Calculated properties

| Formula | Symmetry | Case | Method | Result |
|---|---|---|---|---|
| NiCaAs | No. 194 | wavelength: 633, thickness: 10 | DFT (PBEsol) | difference in %R between polarizations (λ = 633 nm) 22 points; average C$_{abs}$/V of a small sphere in water (λ = 400–700 nm) 29.8 μm² per μm³; average C$_{abs}$/V of a small sphere in water (λ = 700–1350 nm) 6.2 μm² per μm³; mean imaginary relative permittivity ε″ due to interband transitions in the 800–2500 nm range 16.5 |
| Hf$_4$ON$_4$ | No. 87 | wavelength: 633, thickness: 10 | r2SCAN meta-GGA | difference in %R between polarizations (λ = 633 nm) 45 points |
| AuNiSr$_4$ | No. 26 | wavelength: 633, thickness: 10 | DFT (PBEsol) | difference in %R between polarizations (λ = 633 nm) 6 points; average C$_{abs}$/V of a small sphere in water (λ = 400–700 nm) 40.6 μm² per μm³; average C$_{abs}$/V of a small sphere in water (λ = 700–1350 nm) 8.0 μm² per μm³; mean imaginary relative permittivity ε″ due to interband transitions in the 800–2500 nm range 29.5 |